DFT results

With PET-OMat-S (machine-learned potential), we obtain for ordered AlAs₀.₂₅Sb₀.₇₅ in Amm2 a formation energy per atom of -0.21 eV atom⁻¹. With r2SCAN, we obtain for Y4ScS5 in I4/mmm a formation energy per atom of -2.21 eV atom⁻¹. With HSE06, we obtain for Nb2W2C3 in Imm2 (remark: doubtful: it includes the strain energy of another functional's geometry) a formation energy per atom of -0.29 eV atom⁻¹. Calculations on BaCm(CO3)2F in R-3m with r2SCAN yield a formation energy per atom of -2.65 eV atom⁻¹. With SevenNet-l3i5 (machine-learned potential), we obtain for CrMo₂Mn₆Si₃ in C2/m a formation energy per atom of -0.27 eV atom⁻¹. With r2SCAN, we obtain for ScGe₃N₅ in P3m1 a formation energy per atom of -0.45 eV atom⁻¹. Calculations on VW in Pm3̄m with r2SCAN yield a formation energy per atom of -0.08 eV atom⁻¹. With r²SCAN+U, we obtain for Ba₄Cu₃O₇ in Cmmm a formation energy per atom of -2.04 eV atom⁻¹. Calculations on Zr7W6O30 in P3 with PBEsol yield a formation energy per atom of -2.72 eV atom⁻¹. With PBEsol, we obtain for Zr₄PdSi₄ in C2/m a formation energy per atom of -1.03 eV atom⁻¹. With PBEsol, we obtain for Cu₅Ni₃ in Cmmm a formation energy per atom of 0.03 eV atom⁻¹. Calculations on ScMgIn in P63/mmc with r2SCAN yield a formation energy per atom of -0.38 eV atom⁻¹. Calculations on FePt₁₂Sn₃ in P4/mmm with r2SCAN yield a formation energy per atom of -0.36 eV atom⁻¹. Calculations on InB2P3 in P3m1 with SevenNet-0 (machine-learned potential) yield a formation energy per atom of -0.12 eV atom⁻¹. Calculations on NaP₅ in Pnma with r2SCAN yield a formation energy per atom of -0.25 eV atom⁻¹. With r2SCAN, we obtain for Bi₂TeO₆ in P4₂/mnm a formation energy per atom of -1.18 eV atom⁻¹. With r2SCAN, we obtain for NbVInC in P3̄m1 a formation energy per atom of -0.49 eV atom⁻¹. Calculations on LaIrCuZn in R3m with r2SCAN yield a formation energy per atom of -0.44 eV atom⁻¹. With r²SCAN+rVV10, we obtain for NaTa4Ni20Cu4Te4 in P4/mmm a formation energy per atom of -0.24 eV atom⁻¹. With r²SCAN-L, we obtain for Pd3CuIn2 in P4/mmm a formation energy per atom of -0.40 eV atom⁻¹. With r²SCAN+D3(BJ)-ATM, we obtain for K₃RbBeP₂ in R3m a formation energy per atom of -0.51 eV atom⁻¹. With LDA, we obtain for CsCuF₃ in P4/mbm (remark: doubtful: it includes the strain energy of another functional's geometry) a formation energy per atom of -2.32 eV atom⁻¹. With r2SCAN, we obtain for Mg2Ti2GaB5 in P-3m1 a formation energy per atom of -0.69 eV atom⁻¹. Calculations on Be₂Cd₃STe₄ in R3m with AM05 (remark: doubtful: it includes the strain energy of another functional's geometry) yield a formation energy per atom of -0.26 eV atom⁻¹. As measured, VO (NaCl type, Fm-3m) has a formation enthalpy of -431 kJ/mol. Calculations on VO in I-4m2 with rSCAN (remark: doubtful: it includes the strain energy of another functional's geometry) yield a formation energy per atom of -1.92 eV atom⁻¹. With r2SCAN, we obtain for PdCd2Ga in P63/mmc a formation energy per atom of -0.33 eV atom⁻¹. With r2SCAN, we obtain for AgNi2VS4 in P-42m a formation energy per atom of -0.65 eV atom⁻¹. With r2SCAN, we obtain for sulvanite-type Cu₃TaSe₄ in P4̄3m a formation energy per atom of -0.60 eV atom⁻¹. Calculations on Na₂LiRhH₆ in P3̄m1 with r2SCAN yield a formation energy per atom of -0.44 eV atom⁻¹. Calculations on Mn₂FeCoHfZrSi₄ in P2 with r2SCAN yield a formation energy per atom of -0.59 eV atom⁻¹. Calculations on Cs2SnI6 in Fm-3m with rVV10 yield a formation energy per atom of -0.93 eV atom⁻¹. With PBEsol, we obtain for TaRuGe in P-6m2 a formation energy per atom of -0.39 eV atom⁻¹.